Task: estimate the r2SCAN result for intermetallic Y2Pt4GaAl [#164].
Answer: energy above the convex hull 30 meV per atom, cohesive energy of the solid 5.87 eV/atom, Fermi-level density of states 0.48 per eV per atom, Sommerfeld parameter γ from the bare DOS at EF 9.04 mJ/(mol K²), theoretical density 11.75 g/cc and spin-orbit-corrected formation energy per atom -1.169 eV/atom

Task: estimate the r2SCAN result for intermetallic HfCoNiPt [#47].
Answer: energy above the convex hull 66 meV per atom, cohesive energy of the solid 5.97 eV/atom, Fermi-level density of states 0.31 per eV per atom, Sommerfeld parameter γ from the bare DOS at EF 2.92 mJ/(mol K²), theoretical density 14.74 g/cc and spin-orbit-corrected formation energy per atom -0.615 eV/atom

Q: What does r2SCAN give for Sr2AuGe2 (strontium gold germanide) [#12]?
A: The energy above the convex hull is 4 meV per atom, the cohesive energy of the solid is 3.69 eV/atom, the Fermi-level density of states is 0.44 per eV per atom, the Sommerfeld parameter γ from the bare DOS at EF is 5.20 mJ/(mol K²), the theoretical density is 6.46 g/cc and the spin-orbit-corrected formation energy per atom is -0.749 eV/atom.

Q: What does r2SCAN give for Ti5Rh6Zn [Immm]?
A: The energy above the convex hull is 30 meV per atom, the cohesive energy of the solid is 5.59 eV/atom, the Fermi-level density of states is 0.80 per eV per atom, the Sommerfeld parameter γ from the bare DOS at EF is 22.4 mJ/(mol K²) and the theoretical density is 8.82 g/cc.

Task: estimate the r2SCAN result for RbYbF3 [Pm-3m].
Answer: energy above the convex hull 20 meV per atom, cohesive energy of the solid 4.65 eV/atom, Fermi-level density of states 0.66 per eV per atom, Sommerfeld parameter γ from the bare DOS at EF 7.75 mJ/(mol K²), theoretical density 5.59 g/cc and spin-orbit-corrected formation energy per atom -3.552 eV/atom

Task: estimate the r2SCAN result for LaCe2Cu4Si4 (lanthanum cerium copper silicide) [#71].
Answer: energy above the convex hull 0.0 meV per atom, cohesive energy of the solid 4.83 eV/atom, Fermi-level density of states 0.62 per eV per atom, Sommerfeld parameter γ from the bare DOS at EF 16.1 mJ/(mol K²) and theoretical density 6.29 g/cc

Q: What does r2SCAN give for YNbB4 (yttrium niobium boride) [#191]?
A: The energy above the convex hull is 0.0 meV per atom, the cohesive energy of the solid is 6.68 eV/atom, the Fermi-level density of states is 0.16 per eV per atom, the Sommerfeld parameter γ from the bare DOS at EF is 2.28 mJ/(mol K²) and the theoretical density is 5.98 g/cc.

Task: estimate the r2SCAN result for intermetallic CaPt2InSn [#11].
Answer: energy above the convex hull 41 meV per atom, cohesive energy of the solid 4.63 eV/atom, Fermi-level density of states 0.43 per eV per atom, Sommerfeld parameter γ from the bare DOS at EF 5.05 mJ/(mol K²), theoretical density 9.78 g/cc and spin-orbit-corrected formation energy per atom -0.779 eV/atom

Task: estimate the r2SCAN result for TaPd5Zn [P4/mmm].
Answer: energy above the convex hull 45 meV per atom, cohesive energy of the solid 4.73 eV/atom, Fermi-level density of states 0.19 per eV per atom, Sommerfeld parameter γ from the bare DOS at EF 3.08 mJ/(mol K²), theoretical density 11.84 g/cc and spin-orbit-corrected formation energy per atom -0.452 eV/atom

Q: What does r2SCAN give for intermetallic Sc2MgAl [#123]?
A: The energy above the convex hull is 20 meV per atom, the cohesive energy of the solid is 3.62 eV/atom, the Fermi-level density of states is 0.68 per eV per atom, the Sommerfeld parameter γ from the bare DOS at EF is 6.36 mJ/(mol K²) and the theoretical density is 2.81 g/cc.

Task: estimate the r2SCAN result for intermetallic TiPdAl5 [#123].
Answer: energy above the convex hull 60 meV per atom, cohesive energy of the solid 4.30 eV/atom, Fermi-level density of states 0.43 per eV per atom, Sommerfeld parameter γ from the bare DOS at EF 7.00 mJ/(mol K²) and theoretical density 4.22 g/cc

Q: What does r2SCAN give for intermetallic Ca2Mg17 [#166]?
A: The energy above the convex hull is 14 meV per atom, the cohesive energy of the solid is 1.78 eV/atom, the Fermi-level density of states is 0.44 per eV per atom, the Sommerfeld parameter γ from the bare DOS at EF is 19.8 mJ/(mol K²) and the theoretical density is 1.73 g/cc.

Task: estimate the r²SCAN+rVV10 result for intermetallic CaHfBi2 [#166].
Answer: energy above the convex hull 0.0 meV per atom, cohesive energy of the solid 4.13 eV/atom, Fermi-level density of states 0.19 per eV per atom, Sommerfeld parameter γ from the bare DOS at EF 1.76 mJ/(mol K²), theoretical density 9.02 g/cc and spin-orbit-corrected formation energy per atom -0.626 eV/atom

Q: What does r2SCAN give for Ag2ZnAl2 [C2/c]?
A: The energy above the convex hull is 40 meV per atom, the cohesive energy of the solid is 2.88 eV/atom, the Fermi-level density of states is 0.22 per eV per atom, the Sommerfeld parameter γ from the bare DOS at EF is 2.65 mJ/(mol K²) and the theoretical density is 6.96 g/cc.

Q: What does r2SCAN give for Bi2CuSnS5 (bismuth copper tin sulfide) [#36]?
A: The energy above the convex hull is 69 meV per atom, the cohesive energy of the solid is 3.31 eV/atom, the Fermi-level density of states is 0.34 per eV per atom, the Sommerfeld parameter γ from the bare DOS at EF is 7.11 mJ/(mol K²), the theoretical density is 6.08 g/cc and the spin-orbit-corrected formation energy per atom is -0.308 eV/atom.

Task: estimate the r2SCAN result for intermetallic Y2Rh5Zn2Sn [#127].
Answer: energy above the convex hull 0.0 meV per atom, cohesive energy of the solid 4.87 eV/atom, Fermi-level density of states 0.51 per eV per atom, Sommerfeld parameter γ from the bare DOS at EF 12.0 mJ/(mol K²), theoretical density 9.31 g/cc and spin-orbit-corrected formation energy per atom -0.699 eV/atom